Q: What does PBE+D3(BJ) give for TaWS2Se2 in P3m1?
A: The conventional cell volume (6 atoms) is 115.8 Å³.